Cs2LiBiCl6 [Fm-3m] was studied in r²SCAN+rVV10, where its nearest neighbours (Li–Cl) equals 2.55 Å, its nearest neighbours (Bi–Cl) equals 2.70 Å and its nearest neighbours (Cs–Cl) equals 3.71 Å.
ZnKRbF4 [I4mm, no. 107] was studied in r²SCAN, where its nearest neighbours (Zn–F) equals 2.00 Å, its nearest neighbours (Rb–F) equals 2.71 Å and its nearest neighbours (K–F) equals 2.77 Å.
Within r²SCAN, Ca2LaAg3 [Cmmm] is found to have a nearest neighbours (Ca–Ag) of 3.19 Å and a nearest neighbours (La–Ag) of 3.23 Å.
Within r²SCAN, Zn5Rh6Ti [Cmmm, no. 65] is found to have a nearest neighbours (Rh–Zn) of 2.59 Å and a nearest neighbours (Ti–Rh) of 2.59 Å.
Rh2Fr3H9 [P63/mmc, no. 194] was studied in r²SCAN, where its nearest neighbours (Rh–H) equals 1.59 Å and its nearest neighbours (Fr–H) equals 3.22 Å.
Ba4(CN2)N2 [Pnma] was studied in r²SCAN, where its nearest neighbours (C–N) equals 1.23 Å and its nearest neighbours (Ba–N) equals 2.56 Å.
RbKPdCl4 [Pmmm] was studied in r²SCAN+rVV10, where its nearest neighbours (Pd–Cl) equals 2.32 Å, its nearest neighbours (K–Cl) equals 3.20 Å and its nearest neighbours (Rb–Cl) equals 3.30 Å.
Within r²SCAN, HfCuTlSe3 [Cmcm, no. 63] is found to have a nearest neighbours (Cu–Se) of 2.40 Å, a nearest neighbours (Hf–Se) of 2.70 Å and a nearest neighbours (Tl–Se) of 3.32 Å.
Within r²SCAN, Tl4Ba [C2/m, no. 12] is found to have a nearest neighbours (Tl–Tl) of 3.05 Å and a nearest neighbours (Ba–Tl) of 3.65 Å.
Rh4Sc3 [R-3, no. 148] was studied in r²SCAN, where its nearest neighbours (Sc–Rh) equals 2.66 Å and its nearest neighbours (Rh–Rh) equals 2.76 Å.
Within r²SCAN, Zn2CaGe2 [P4/nmm, no. 129] is found to have a nearest neighbours (Zn–Ge) of 2.41 Å and a nearest neighbours (Ca–Ge) of 3.23 Å.
YSc3S6 [P21/m] was studied in r²SCAN, where its nearest neighbours (Sc–S) equals 2.51 Å and its nearest neighbours (Y–S) equals 2.77 Å.